Formula & Symmetry & Functional & Remark & Result \\
\hline
Ru$_{2}$ZnSn & Fm$\bar{3}$m & DFT (PBEsol) & - & bulk modulus B 208 GPa \\
Na$_{2}$AlF$_{5}$ & Cmcm & r2SCAN meta-GGA & - & V$_{zz}$(Na) -0.67 ×10²¹ V/m²; EFG asymmetry parameter η at the Na site 0.41; Na quadrupolar coupling magnitude 1.69 MHz; highest ν$_{NQR}$(Na) 0.869 MHz; V$_{zz}$(Al) 2.07 ×10²¹ V/m²; EFG asymmetry parameter η at the Al site 0.14 \\
Li3NpSe4 & P2/c & r2SCAN meta-GGA & - & volume per atom 22 Å³ per atom \\
HoYNBr$_{3}$ & C2/m & r2SCAN+rVV10 & - & shortest Ho–N bond length 2.21 Å; shortest Y–N bond length 2.30 Å; shortest Ho–Br bond length 2.86 Å; shortest Y–Br bond length 2.93 Å \\
RhZnAl$_{3}$ & P2$_{1}$/c & r2SCAN meta-GGA & - & volume per atom 15 Å³ per atom \\
monolayer ZrSSe stacked on monolayer ZrSeS & - & HSE06 with r2SCAN's spin-orbit shift & - & theoretical band gap E$_{g}$ of the bottom layer 1.38 eV; theoretical band gap E$_{g}$ of the top layer 1.38 eV \\
Nb$_{4}$CoPt$_{3}$ & Pmm2 & r2SCAN meta-GGA & - & ΔE$_{hull}$ 63 meV per atom; crystal binding energy relative to isolated atoms 6.44 eV per atom; theoretical density 13.28 g/cm3; DFT+SOC formation energy -0.499 eV per atom \\
BaPdZn$_{2}$ & R$\bar{3}$m & r2SCAN meta-GGA & - & Fermi-level DOS projected onto Ba 5d orbitals (per eV per Ba atom) 0.97; Fermi-level DOS projected onto Pd 4d orbitals (per eV per Pd atom) 0.13; Fermi-level DOS projected onto Zn 3d orbitals (per eV per Zn atom) 0.008 \\
Ba$_{2}$IrC$_{6}$ & Fm$\bar{3}$m & MACE-MPA-0 (machine-learned potential) & - & lowest zone-centre optic mode frequency (negative when imaginary) -85.42 cm-1 \\
a-SiBCN (atomic ratio Si:B:C:N = 62:22:10:6, ρ = 2.080 g/cm³) & - & r2SCAN+rVV10 & a learned potential made the glass; this method failed its lab check; its conductivities tend to be low & Allen–Feldman (AF) thermal conductivity at T = 300 K 0.676 W/(m K); thermal diffusivity a (T = 300 K) 0.404 mm²/s \\
Ni$_{8}$Si$_{2}$As & Immm & r2SCAN meta-GGA & - & number of 3d electrons per nickel atom in filled states 8.9; Ni 3d-band center vs. E$_{F}$ (occupied states) -2.15 eV; number of 3p electrons per silicon atom in filled states 3.2; Si 3p-band center vs. E$_{F}$ (occupied states) -4.88 eV; number of 4s electrons per arsenic atom in filled states 1.6; As 4s-band center vs. E$_{F}$ (occupied states) -12.95 eV \\
Ga$_{4}$NP$_{2}$As & Pmm2 & r2SCAN+rVV10+SOC & - & enthalpy of formation -0.4 eV per atom \\